r²SCAN predicts that Cu₆Au (R3̄m) has a ratio of absorption cross-section to particle volume for a small sphere suspended in water at wavelengths of 400 to 700 nm of 28 μm²/μm³ and a ratio of absorption cross-section to particle volume for a small sphere suspended in water at wavelengths of 700 to 1350 nm of 1.4 μm²/μm³.

r²SCAN predicts that TiCoSi (P6̄2m) has a mean Ti Bader volume of 9.6 Å³, a mean Co Bader volume of 13.3 Å³ and a mean Si Bader volume of 15.6 Å³.

r²SCAN predicts that Sr₂Eu(AsO₄)₂ (R3̄m) has an average net Bader charge per Sr atom of 1.67 e, an average net Bader charge per Eu atom of 1.66 e, an average net Bader charge per As atom of 2.80 e and an average net Bader charge per O atom of -1.32 e.

r²SCAN predicts that BaCa₂OsO₆(O₂) (P1̄) has an E_above_hull of 29 meV/atom, an atomization energy per atom of 5.18 eV/atom, a volumetric mass density of 5.67 g/cm3 and a spin-orbit-corrected formation energy per atom of -2.088 eV/atom.

PBEsol+SOC gives VS2 (R3m) (-3.6% uniaxial strain along [1-100]) a density of states N(E) averaged over approximately E_F ± 0.2 eV of 0.641 states/eV per atom, a largest atomic spin magnetic moment of 0.611 Bohr magnetons and a highest atom-resolved orbital moment m_L in absolute value of 0.001 Bohr magnetons.

r²SCAN gives Sc3MgFe (Pmma) an enthalpy of formation of 0.0 eV/atom.

PET-OMAD-S (machine-learned potential) gives ordered ZrIr₂Sn₀.₅Si₀.₅ (Amm2) ((1+1) SL) a polycrystalline shear modulus in the Voigt-Reuss-Hill approximation of 49.85 GPa, a Hill-averaged Young's modulus of 138.0 GPa, a highest zone-center phonon frequency of the computed cell of 339.1 cm-1, a Poisson's ratio (Voigt–Reuss–Hill average) of 0.384, a v_L (polycrystal) of 4.379 km s⁻¹ and a polycrystalline shear wave velocity of 1.901 km s⁻¹.

GGA-PBEsol gives WFeCo₆ (P4/mmm) (remark: not the ground state; doubtful) a density of states N(E) averaged over approximately E_F ± 0.4 eV of 1.373 states/eV per atom and a degree of spin polarisation around E_F of -15.16 %.

r²SCAN predicts that Ti5Mn4Rh (P4/mmm) has a DOS at the Fermi level of 0.67 per eV per atom.

HSE06 + spin-orbit coupling gives the junction between InAs and Al₀.₆₂₅Ga₀.₃₇₅As₀.₅Sb₀.₅ (substrate: InP(001)) a barrier height for electrons going from InAs to Al₀.₆₂₅Ga₀.₃₇₅As₀.₅Sb₀.₅ of 1.20 eV, a barrier height for holes going from InAs to Al₀.₆₂₅Ga₀.₃₇₅As₀.₅Sb₀.₅ of 0.0342 eV, a theoretical bandgap of InAs of 0.319 eV and a theoretical bandgap of Al₀.₆₂₅Ga₀.₃₇₅As₀.₅Sb₀.₅ of 1.56 eV.

r²SCAN predicts that YBiO₄ (C2/c) has an optical dielectric constant of 5.34, an ionic permittivity of 13.7, an index of refraction (n) of 2.31, a linear birefringence of 0.191, a sub-gap reflectivity R of 0.157 and an electronic contribution to the polarizability of 11.2 Å³ per formula unit.

r²SCAN predicts that BaCaTi2O6 (Amm2) has an elastic constant C11 of 274 GPa, an elastic constant C12 of 103 GPa, an elastic constant C13 of 97.8 GPa, an elastic constant C22 of 253 GPa, an elastic constant C23 of 79.8 GPa and an elastic constant C33 of 76.3 GPa.

r²SCAN predicts that HfMn₂Ga₄ (I4/mmm) has a Hf 5d contribution to N(E_F) in states per eV per Hf atom of 0.74, a Mn 3d contribution to N(E_F) in states per eV per Mn atom of 0.53, a Ga 4s contribution to N(E_F) in states per eV per Ga atom of 0.024 and a Ga 4p contribution to N(E_F) in states per eV per Ga atom of 0.13.

r2SCAN+rVV10 predicts that the 121Sb Mössbauer resonance in RbSnSbTe₃ (P2₁/m) has a Sb IS vs. InSb of -7.03 mm/s, a Sb Mössbauer quadrupole coupling constant e²qQ of 1.10 mm/s, a principal component of the electric field gradient at the antimony site of -2.50 ×10²¹ V/m² and a η of the EFG at Sb of 0.67.

r2SCAN+rVV10 with HSE06 band edges gives the point defect Csᵢ in cesium hexachlorogermanate (Cs₂GeCl₆) (Fm3̄m) (remark: further charges may be stable) an unpaired-spin count for q = +1 of 0.00 and an unpaired-spin count for q = 0 of 1.

r²SCAN gives Sc₂Ru₅SiB₂ (P4/mbm) a DOS at the Fermi level of 0.75 per eV per atom.